| formula | symmetry | functional | strongest Raman line [cm-1] | strongest Raman line percent of area | strongest Raman line efficiency [×10⁻⁹ per cm per sr] | total Raman efficiency [×10⁻⁹ per cm per sr] | mean electronic permittivity |
|---|---|---|---|---|---|---|---|
| magnesium indium telluride | P-42m | r2SCAN+rVV10 and r2SCAN | 104 | 44 | 9200 | 21000 | 7.68 |